Simulation summary

H7IrMg2 [R-3m]
functional: r2SCAN meta-GGA
volume of the conventional unit cell (hexagonal axes): 303.3 Å³
number of atoms in the cell: 30

PrMgPdZn3 [Amm2]
functional: r2SCAN meta-GGA
volume of the conventional unit cell (12 atoms): 223.4 Å³
volume per atom: 18.62 Å³